formula & space group & theory & result \\
\hline
Gd2TcGa & P63cm & PBE+U & volume of the unit cell (24 atoms) 545.8 Å³; volume per atom 22.74 Å³ \\
RhPdAuSn & F4̄3m & r2SCAN & unit cell volume (Z = 4) 262.9 Å³ \\
KNOF2 & Pnma & r2SCAN & unit cell volume (Z = 4) 310.0 Å³ \\
Hf₃VN₄ & Pmmm & r2SCAN & unit cell volume 89.42 Å³; number of atoms in the cell 8 \\